Calculated properties

Compound	Symmetry	Functional	Remark	Pugh's ductility index (B/G)	Longitudinal wave velocity [km s⁻¹]	Speed of sound (transverse waves) [km s⁻¹]	Average elastic wave velocity vm [km s⁻¹]	θ_Debye [K]	Minimal lattice thermal conductivity (k_min) [W/mK]
BaV13O18	P1	r2SCAN+U	-	1.84	7.16	4.01	4.47	602	1.7
MnTiV4O12	C2	r2SCAN+U	-	1.60	5.38	3.14	3.49	432	1.1
YbAu2Si2	I4/mmm	DFT-r2SCAN	metallic, and in good metals electrons carry most of the heat	2.72	3.86	1.92	2.15	242	0.61
KTbMo2O8	Pbcn	DFT-r2SCAN	-	1.90	3.61	2.01	2.23	266	0.68
LaY2Ag	P4/mmm	DFT-r2SCAN	metallic, and in good metals electrons carry most of the heat	1.81	3.56	2.01	2.24	215	0.44
Ca2Mg2As2O	I4/mmm	DFT-r2SCAN	-	1.30	6.25	3.85	4.25	474	1.1
Cu2WO5	C2/m	DFT-r2SCAN	-	3.21	3.89	1.83	2.06	258	0.74
ScZr3Mo8	R3m	DFT-r2SCAN	metallic, and in good metals electrons carry most of the heat	3.05	5.75	2.75	3.09	350	0.90
AgAu4	Immm	DFT-r2SCAN	metallic, and in good metals electrons carry most of the heat	6.09	3.22	1.18	1.34	154	0.46
NiAsF	P21	DFT-r2SCAN	-	2.37	5.06	2.63	2.94	361	0.97
Y3ReO7	C2221	DFT-r2SCAN	-	1.91	6.35	3.52	3.92	495	1.3
MnPtO4	P21/c	r2SCAN+U	-	1.96	6.70	3.69	4.12	569	1.7